Computed values

* ordered BaZr0.75Ti0.25O3 (P4/mmm, #123): MACE-MPA-0 (machine-learned potential) cell volume 297.6 Å³, number of atoms in the cell 20
* Ag2GeO3 (P212121, #19): r2SCAN cell volume V (Z = 4) 343.7 Å³
* C13H18N2O6 (P-1, #2): r²SCAN+rVV10 cell volume V 656.0 Å³, number of formula units Z 2
* ReCoCa2O6 (I4/m, #87): PBE unit-cell volume (Z = 2) 234.7 Å³, volume per atom 11.74 Å³
* ordered Zn3P1.5As0.5 (R-3m, #166): PBEsol unit-cell volume (hexagonal axes, 30 atoms) 547.6 Å³, volume per atom 18.25 Å³
* BiAuPd2 (Fm-3m, #225): LDA unit-cell volume (16 atoms) 277.1 Å³
* HgPbO3 (R3c): MACE-MPA-0 (machine-learned potential) cell volume (hexagonal axes, Z = 6) 443.6 Å³
* Ni2Sr2Sb2N (P-1, #2): r2SCAN cell volume (Z = 1) 152.3 Å³
* Sr6YScB6O18 (R-3, #148): r2SCAN volume of the conventional unit cell (hexagonal axes, Z = 3) 1205 Å³
* face-centered cubic Rh: PBEsol unit cell volume 54.13 Å³, number of atoms in the cell 4
* GaAs (P42/mnm, #136): PET-OMat-S+D3(BJ) (machine-learned potential) cell volume V 194.0 Å³, number of formula units Z 4
* zinc blende CdTe (F-43m, #216): LDA unit cell volume (8 atoms) 265.6 Å³
* ordered Al0.125In0.375Ga0.5P0.75Sb0.25 (Pm, #6): PET-OMat-S (machine-learned potential) cell volume 401.6 Å³, number of atoms in the cell 16
* Ga8Mg8NaK4Rb2NH2O2F48 (P1, #1): r2SCAN unit-cell volume (Z = 1) 1072 Å³
* Sn2Rb2S5 (Cmcm, #63): r²SCAN+rVV10 volume of the conventional unit cell (Z = 8) 2374 Å³
* Au4SrCTe (R3m, #160): PBE unit cell volume (hexagonal axes) 459.7 Å³, number of atoms in the cell 21